First-principles data

1. triclinic O9P2Ti2 (space group P-1), Ti-site Si (Si(Ti)), Wyckoff position 2i (0.14, 0.38, 0.31), at the chemical potential limit that most favours the defect: r2SCAN with HSE06 band edges E_f(q = +1, EF = E_VBM) -0.86 eV, E_f(q = 0, EF = E_VBM) 0.33 eV
2. cubic RuSbZr (space group F-43m): r²SCAN intraband plasma frequency Ωp 4.1 eV, vF,rms 0.33 ×10⁶ m/s, ω_log 15 meV, Allen–Dynes root-mean-square phonon frequency ω2 17 meV, EPC constant λ × second moment of the phonon energy ⟨ω²⟩ 240 meV², λ-weighted median phonon energy 17 meV
3. tetragonal magnesium boron nitride (space group P4/mmm), N-site O (O(N)), 1c position, (x, y, z) = (0.5, 0.5, 0), growth chemical potentials minimizing the defect's E_form: r2SCAN with HSE06 band edges E_f(q = +1, EF = E_VBM) -1.37 eV
4. monoclinic I3Rb2Tl (space group C2/m): r2SCAN+rVV10 energy above the convex hull 12 meV per atom, E_coh 2.77 eV per atom, crystallographic density Dx 4.51 g cm⁻³, ΔEf with SOC -1.331 eV per atom
5. Pt3AgO (space group P2/m): r²SCAN crystallographic density Dx 16.15 g cm⁻³, energy relative to competing phases 65 meV per atom, E_coh 4.72 eV per atom, density of states at the Fermi level 0.75 per eV per atom
6. C20H16N4O4 (space group P-1): r2SCAN+rVV10 shifted to the HSE06 gap lowest photon energy with direct absorption coefficient α_dir ≥ 1 μm⁻¹ 3.14 eV, theoretical excess of the optical onset over the energy gap 0.18 eV, lowest photon energy with direct absorption coefficient α_dir ≥ 10 μm⁻¹ 3.71 eV, absorption coefficient at 589 nm from direct transitions 0.00 per μm, ideal PCE at 0.5 μm absorber thickness (direct transitions only) 2.4 %
7. CsSb2 (space group C2/m): r²SCAN r2SCAN-calculated gap in the absence of spin-orbit effects 0.87 eV
8. orthorhombic CoIrLa2Mg4 (space group Amm2): r²SCAN antiferromagnetic transition temperature 154 K, mean-field transition temperature TMF 281 K, paramagnetic Curie–Weiss temperature 277 K, magnon bandwidth W 151 meV
9. BaTaO3 (space group Pm-3m): GGA-PBEsol crystallographic density Dx 9.02 g cm⁻³, energy relative to competing phases 0 meV per atom, density of states at the Fermi level 0.23 per eV per atom
10. tetragonal AlK2O4Tl (space group I-4): r2SCAN shifted to the HSE06 gap lowest photon energy with direct absorption coefficient α_dir ≥ 1 μm⁻¹ 3.56 eV, theoretical excess of the optical onset over the energy gap 0.21 eV, lowest photon energy with direct absorption coefficient α_dir ≥ 10 μm⁻¹ 3.99 eV, absorption coefficient at 589 nm from direct transitions 0.00 per μm, ideal PCE at 0.5 μm absorber thickness (direct transitions only) 0.9 %
11. tetragonal Mg2O3Zn (space group I4/mmm), uniaxial [001] strain of -0.8%: r²SCAN cell length a 2.996 Å, unit-cell parameter c 12.56 Å, crystallographic density Dx 4.772 g cm⁻³, ⟨dNN⟩ 2.087 Å, minimum distance from O to its nearest neighbors 2.081 Å, longest O–X distance (X = first-shell neighbor) 2.119 Å
12. trigonal Po2Th (space group P-3m1): HSE06+D3 magnetization M 0.00 μB per atom